Computed values

## SiSSe in P3m1
PBE+D3(BJ) results
volume of the unit cell: 57.97 Å³
number of atoms in the cell: 3

## Pb5S3Te2 in I4/mmm
LAK results
conventional cell volume: 640.5 Å³
number of formula units Z: 2
volume per atom: 32.03 Å³

## ordered Ba₀.₂₅Ca₀.₇₅Te in P4/mmm
r2SCAN results
unit cell volume (8 atoms): 286.0 Å³

## YSnP₂ in R3̄m
r2SCAN results
volume of the conventional unit cell (hexagonal axes, 12 atoms): 270.5 Å³
volume per atom: 22.54 Å³